Task: estimate the r²SCAN result for monoclinic La3Ni2Si4 (lanthanum nickel silicide) (C2/m, no. 12).
Answer: electrons per atom (filled shells, La 5d) 2.3, band centre from the Fermi level (filled shells, La 5d) -2.37 eV, electrons per atom (filled shells, La 4f) 0.2, band centre from the Fermi level (filled shells, La 4f) -1.69 eV, electrons per atom (filled shells, Ni 3d) 8.9 and band centre from the Fermi level (filled shells, Ni 3d) -2.14 eV